Task: estimate the PBEsol result for ordered Hg0.6Cd0.4S (No. 160).
Answer: volume of the unit cell (hexagonal axes, 30 atoms) 757.1 Å³ and volume per atom 25.24 Å³

Task: estimate the PET-OMat-S (machine-learned potential) result for InAlSb2 (R3m).
Answer: volume of the unit cell (hexagonal axes) 399.0 Å³, number of formula units Z 3 and volume per atom 33.25 Å³